DFT results

Q: What does DFT-HSE06 give for silver hopping between interstitial positions in ZrHfO4 [Pc, no. 7] (ordered ferroelectric, charge state +2, unpaired electrons: 1)?
A: The barrier to migration in the [1 0 0] direction is 1.47 eV.

Q: What does DFT-r2SCAN give for aluminum hopping between interstitial positions in BN [P63/mmc, no. 194] (hexagonal, charge state +3)?
A: The migration energy for two-dimensional diffusion in the (0 0 1) plane is 0.66 eV.